1. Al4(P2S6)3 (C2), interstitial H: r²SCAN+rVV10 with HSE06 band edges zero-phonon line for hole capture in charge state -1 1.63 eV, dFC (hole capture, initial charge state -1) 0.91 eV, luminescence band maximum for radiative capture of a hole by the defect with charge -1 0.72 eV, 300 K emission peak width (FWHM) for capture of a VBM hole by the -1 charge state 0.60 eV
2. Pd4SnSb12 (palladium tin antimonide) (Im-3): r²SCAN+rVV10 D(EF) 0.47 per eV per atom
3. Sc2Ge2TeF13 (P-1): DFT-HSE06 theoretical smallest valence-to-conduction band separation at the same k-point 2.29 eV, theoretical electronic band gap Eg with SOC included 2.25 eV
4. Bi2STe2 (P2_1/m): r²SCAN with spin–orbit coupling (remark: The undoped crystal's own electrons and holes change the coefficient by 10 μV/K or more up to 10¹⁹ per cm³ at 300 K, up to 10²⁰ at 600 K and up to 10²¹ at 900 K, and the second set's often at heavier doping and lower temperature too. Those values, of which some even have their sign reversed, hang on the gap, and on giving electrons and holes the same relaxation time. r2SCAN usually makes a gap too narrow. HSE06 gives these bands a gap of 0.18 eV) σ/τ (undoped, best-conducting axis, 300 K) 1.5 ×10¹⁸ per Ω m s, σ/τ (undoped, best-conducting axis, 600 K) 11 ×10¹⁸ per Ω m s, σ/τ (undoped, best-conducting axis, 900 K) 27 ×10¹⁸ per Ω m s, undoped σ/τ along the second-best conducting axis at 300 K 0.38 ×10¹⁸ per Ω m s, undoped σ/τ along the second-best conducting axis at 600 K 2.2 ×10¹⁸ per Ω m s, undoped σ/τ along the second-best conducting axis at 900 K 4.9 ×10¹⁸ per Ω m s
5. Sr4Ca5MgTe10 (R-3m): DFT-r2SCAN volume per atom 33.9 Å^3/atom
6. Hf3Nb2Ge3 (P63/mcm): DFT-r2SCAN Re(ε) at 633 nm 6.1, ε″(633 nm) 25
7. Cl3CsI2Rb4 (Immm): r²SCAN+D3(BJ)-ATM (remark: doubtful) hole eff. mass (directional harmonic avg.) 1.532 m_e
8. Hf-Mn-Fe compound HfMnFe (Imma): DFT-r2SCAN size of the spin moment per hafnium atom with spin-orbit interaction included 0.62 μ_B, size of the spin moment per manganese atom with spin-orbit interaction included 2.55 μ_B, size of the spin moment per iron atom with spin-orbit interaction included 2.06 μ_B, total ms (with SOC) 3.38 μB per formula unit
9. Br2Cu3F6Ge (C2/m): DFT-r2SCAN site-resolved magnetic moment (Br) 0.05 μ_B
10. cubic CaTe(100) on cubic PbPo(100): r²SCAN+rVV10 work of interfacial separation 0.733 J/m2, shortest film–substrate distance 3.24 Å, interface dipole -0.444 eV
11. Li2TiO2 (lithium titanium oxide) (P31m): DFT-r2SCAN shear modulus 86 GPa, Young modulus 204 GPa
12. HfSe3TeV (P3m1), using the HfTaSe3Te cell parameters: vdW-DF2 magnetic moment per atom 0.19 μB per atom
13. wurtzite aluminum arsenide, vacant Al site (VAl): r²SCAN with HSE06 band edges (remark: further charges may be stable) (+3/0) thermodynamic transition level above the valence band edge 0.45 eV, (+3/0) thermodynamic transition level below the conduction band edge 1.94 eV, (0/-1) thermodynamic transition level above the valence band edge 0.57 eV, (0/-1) thermodynamic transition level below the conduction band edge 1.82 eV, (-2/-3) thermodynamic transition level above the valence band edge 1.50 eV, (-2/-3) thermodynamic transition level below the conduction band edge 0.89 eV
14. LiWSbO6 (Pbcn): DFT-r2SCAN elastic constant C44 69.0 GPa, elastic constant C55 72.8 GPa, elastic constant C66 40.8 GPa
15. BiNO2F6 (Cmmm), at 1.5 GPa: r²SCAN+D3(BJ) volume per atom 13.0 Å^3/atom
16. Li2PtH4 (lithium platinum hydride) (I4/mmm): DFT-r2SCAN m*_DOS (electrons) 0.62 m_e, effective density of states at the conduction band edge at 300 K 1.2e+19 cm^-3, hole effective mass 1.7 m_e, hole density-of-states effective mass 6.5 m_e, valence band effective density of states Nv at 300 K 4.2e+20 cm^-3, ΔE(VB1–VB2) 0.40 eV